Computed values

r²SCAN gives LaZnPO [P4/nmm, No. 129] a stiffness matrix element C11 of 180 GPa, a stiffness matrix element C12 of 40.6 GPa, a stiffness matrix element C13 of 46.8 GPa, a stiffness matrix element C33 of 109 GPa, a stiffness matrix element C44 of 35.1 GPa and a stiffness matrix element C66 of 49.8 GPa. r2SCAN+U predicts that lanthanum ferrite (LaFeO3) [Imma, No. 74] has a stiffness matrix element C44 of 87.7 GPa, a stiffness matrix element C55 of 77.3 GPa and a stiffness matrix element C66 of 48.8 GPa. r²SCAN predicts that YScCu2As4 [P4mm, No. 99] has a stiffness matrix element C11 of 183 GPa, a stiffness matrix element C12 of 68.4 GPa, a stiffness matrix element C13 of 61.7 GPa, a stiffness matrix element C33 of 146 GPa, a stiffness matrix element C44 of 45.0 GPa and a stiffness matrix element C66 of 62.0 GPa. r2SCAN+rVV10 predicts that Zn(H2SO4)2(HSO4)2 [P21/c] has a stiffness matrix element C44 of 11.7 GPa, a stiffness matrix element C55 of 16.5 GPa, a stiffness matrix element C66 of 25.3 GPa, a stiffness matrix element C15 of -3.2 GPa, a stiffness matrix element C25 of -2.9 GPa and a stiffness matrix element C35 of 4.8 GPa. r²SCAN predicts that LaTi2Ni2 [I4/mmm, No. 139] has a stiffness matrix element C11 of 164 GPa, a stiffness matrix element C12 of 87.0 GPa, a stiffness matrix element C13 of 72.8 GPa, a stiffness matrix element C33 of 120 GPa, a stiffness matrix element C44 of 25.5 GPa and a stiffness matrix element C66 of 54.1 GPa. r²SCAN gives TiRu3Ga2 [P4/mmm] a stiffness matrix element C11 of 378 GPa, a stiffness matrix element C12 of 150 GPa, a stiffness matrix element C13 of 158 GPa, a stiffness matrix element C33 of 370 GPa, a stiffness matrix element C44 of 105 GPa and a stiffness matrix element C66 of 124 GPa. r²SCAN gives CoCrN2 [R3m] a stiffness matrix element C11 of 297 GPa, a stiffness matrix element C12 of 165 GPa, a stiffness matrix element C13 of 123 GPa, a stiffness matrix element C33 of 288 GPa, a stiffness matrix element C44 of 36.3 GPa and a stiffness matrix element C14 of -24.1 GPa. r²SCAN gives Cu2InGaSe4 [I-4, No. 82] a stiffness matrix element C16 of 0.6 GPa. r²SCAN predicts that Zn2In2F7 [C2/m, No. 12] has a stiffness matrix element C46 of 2.6 GPa. r²SCAN gives Rb2Tl2PdO6 [C2/m, No. 12] a stiffness matrix element C46 of 5.2 GPa. r²SCAN predicts that Ti3SiC [Pnma, No. 62] has a stiffness matrix element C44 of 144 GPa, a stiffness matrix element C55 of 125 GPa and a stiffness matrix element C66 of 160 GPa. r2SCAN+rVV10 predicts that Ag2HgSnTe3S [Cm, No. 8] has a stiffness matrix element C46 of -0.2 GPa. r²SCAN gives half-Heusler HfRhBi a stiffness matrix element C11 of 216 GPa, a stiffness matrix element C12 of 100 GPa and a stiffness matrix element C44 of 56.3 GPa. r²SCAN gives Cu3Ta7O19 [P63/m, No. 176] a stiffness matrix element C11 of 256 GPa, a stiffness matrix element C12 of 259 GPa, a stiffness matrix element C13 of 116 GPa, a stiffness matrix element C33 of 441 GPa and a stiffness matrix element C44 of 76.1 GPa. r2SCAN+U gives GaTiF6 [P-1] a stiffness matrix element C45 of -3.1 GPa, a stiffness matrix element C46 of -13.0 GPa and a stiffness matrix element C56 of -28.7 GPa. r²SCAN predicts that barium titanium sulfide (BaTiS3) [Cmc21, No. 36] (remark: elastically unstable) has a stiffness matrix element C44 of -0.3 GPa, a stiffness matrix element C55 of -5.4 GPa and a stiffness matrix element C66 of 19.7 GPa. r²SCAN predicts that Y2Pd4InGa3 [P-4m2] (remark: elastically unstable) has a stiffness matrix element C11 of 107 GPa, a stiffness matrix element C12 of 120 GPa, a stiffness matrix element C13 of 105 GPa, a stiffness matrix element C33 of 158 GPa, a stiffness matrix element C44 of 42.4 GPa and a stiffness matrix element C66 of 43.3 GPa. r²SCAN gives Mg3Ti2TaN6 [C2/m, No. 12] a stiffness matrix element C11 of 401 GPa, a stiffness matrix element C12 of 107 GPa, a stiffness matrix element C13 of 138 GPa, a stiffness matrix element C22 of 504 GPa, a stiffness matrix element C23 of 81.3 GPa and a stiffness matrix element C33 of 435 GPa. r2SCAN+rVV10 gives C6H10N2S2 [C2/c, No. 15] a stiffness matrix element C46 of 0.2 GPa. r²SCAN predicts that In2Ga4Al [Cmmm, No. 65] has a stiffness matrix element C11 of 60.7 GPa, a stiffness matrix element C12 of 53.7 GPa, a stiffness matrix element C13 of 43.1 GPa, a stiffness matrix element C22 of 57.3 GPa, a stiffness matrix element C23 of 52.6 GPa and a stiffness matrix element C33 of 61.9 GPa. r²SCAN predicts that sodium tetrathiostannate (Na4SnS4) [P-421c, No. 114] has a stiffness matrix element C11 of 42.4 GPa, a stiffness matrix element C12 of 11.4 GPa, a stiffness matrix element C13 of 17.3 GPa, a stiffness matrix element C33 of 61.3 GPa, a stiffness matrix element C44 of 7.9 GPa and a stiffness matrix element C66 of 14.3 GPa. r²SCAN predicts that VPN3 [Amm2, No. 38] has a stiffness matrix element C11 of 463 GPa, a stiffness matrix element C12 of 86.2 GPa, a stiffness matrix element C13 of 120 GPa, a stiffness matrix element C22 of 411 GPa, a stiffness matrix element C23 of 161 GPa and a stiffness matrix element C33 of 247 GPa. r²SCAN gives Hf2FeAu [P4/mmm] a stiffness matrix element C11 of 212 GPa, a stiffness matrix element C12 of 101 GPa, a stiffness matrix element C13 of 127 GPa, a stiffness matrix element C33 of 207 GPa, a stiffness matrix element C44 of 50.9 GPa and a stiffness matrix element C66 of 39.3 GPa. r2SCAN+rVV10 gives C12H10N2O [Pc, No. 7] a stiffness matrix element C46 of -0.7 GPa.